Computed values

formula & symmetry & case & method & result \\
\hline
CdCu2I4 (101) & I-42m, no. 121 & - & r2SCAN+rVV10 & E_surf 0.22 J/m^2 \\
CoF2 & Fm-3m & - & HSE & theoretical electronic band gap 5.74 eV \\
t-zirconium oxide & - & under biaxial strain of +1% in the (001) plane & rVV10 & strain energy 3.679 meV per atom; mean in-plane stress (negative in compression) 5.103 GPa \\
monoclinic copper germanium sulphide & - & - & r2SCANh & magnetization M 0.00 μB/atom \\
CaBe(CO3)2 & I-42d & - & HSE & formation enthalpy -2.16 eV per atom \\
half-Heusler AlLiSi & - & - & HSE & theoretical electronic band gap 0.71 eV \\
Na3Ti2O10P2F & Fmm2, no. 42 & - & r²SCAN & mass density 3.09 g/cm3; formation energy ΔEcp relative to the most competing phases 5 meV per atom; cohesive energy (E_coh) 5.52 eV per atom \\
HfSiS & P4/nmm, no. 129 & - & r²SCAN & photon-energy span of the hyperbolic band 0.35 eV; C* 2; L* 71; a* (CIE 1976 L*a*b*) -1; CIELAB b* 2; smallest eigenvalue of the plasma frequency tensor 1.24 eV \\
AlKSiS4 & I-4, no. 82 & - & GGA-PBE & magnetization M 0.00 μB/atom \\
lithium metaarsenite & Iba2, no. 45 & - & r²SCAN & formation energy ΔEcp relative to the most competing phases 23 meV per atom \\
ScBa2LiO4 & P4/mmm, no. 123 & - & r²SCAN & cell volume per atom 17.0 Å³/atom \\
RbO3F & R3m, no. 160 & - & GW (G₀W₀@PBEsol) & theoretical smallest valence-to-conduction band gap at the same k-point 5.500 eV \\